First-principles data

When cubic VN(100) grown on trigonal La₂O₃(0001) is calculated with r2SCAN+rVV10 (remark: this method failed a lab check: work of separation), the work of separation W_sep is 1.03 J m-2.
When LaCo₄Cu [P6̄m2] is calculated with r2SCAN meta-GGA, the spectral width of the indefinite-permittivity range is 0.00 eV and the average interband ε₂ between 800 and 2500 nm is 44.
When BaV₂O₆ (barium metavanadate) [C2/m] is calculated with HSE06 hybrid DFT, the calculated bandgap energy is 3.92 eV.
When Vac_Si in SrSnSi₃O₉ [P6̄c2] (in the growth that favours it most) is calculated with r2SCAN with HSE06 band edges, the defect formation energy at the valence band maximum (q = -4) is 21.38 eV.